First-principles data

Within r2SCAN+rVV10, C10H16Cl3N5Os (C2/c, no. 15) is found to have a spin-orbit-corrected cohesive energy E_coh of 4.47 eV/atom.